DFT results

compound, symmetry, method, result
intermetallic Lu2Hf2TaAg3, P4/nmm, DFT-r2SCAN, calculated density 12.05 g/cc; signed distance to the hull of all other phases (positive above) 52 meV atom⁻¹; atomization energy per atom 4.89 eV per atom; electronic density of states at the Fermi level N(EF) 0.69 per eV per atom
Al3NP2, P3m1, DFT-r2SCAN, me* 0.21 m_e